Calculated properties

DFT-r2SCAN gives triclinic Yb₂NCl₃ (P1̄) an energy above the convex hull of 115 meV per atom, a cohesive energy per atom of 4.27 eV/atom, a theoretical density of 5.66 g cm⁻³ and a formation energy with SOC of -2.152 eV/atom.
r2SCAN+rVV10 gives Rb4OIBr (Cmcm) a V/N of 37.2 Å³ per atom.
DFT-PBEsol gives tetragonal MgLuY intermetallic (I4mm) (remark: doubtful: the average over energy may be far from the value at the Fermi level itself, and can even change the other way) an electronic DOS in a window of about ±0.2 eV centered on the Fermi energy of 1.602 states/eV per atom.
r2SCAN+rVV10 with HSE06 band edges gives the cubic Li₂AgSb (100)/monoclinic ZrO₂ (111̄) heterojunction a valence band lineup (Li₂AgSb measured from ZrO₂) of 4.99 eV and a conduction band lineup (Li₂AgSb measured from ZrO₂) of 0.45 eV.